Task: estimate the PBEsol+DMFT result for NiInGe [F-43m].
Answer: γ 2.388 mJ/(mol K²)

Q: What does PBEsol give for cubic GeHf [Fm-3m]?
A: The coefficient of linear expansion at room temperature averaged over the three principal axes is 7.869 ppm/°C, the Grüneisen constant γ at room temperature is 1.462, the constant-pressure heat capacity (Cp) at room temperature is 48.06 J/(mol K) and the standard entropy at 298.15 K is 69.76 J/(mol K).